Calculated properties

T1-pentamolybdenum trisilicide, Mo-site vanadium (6-fold site), 10% V; DFT-LDA; density of states within about 0.4 eV of the Fermi level: 0.630 states/eV per atom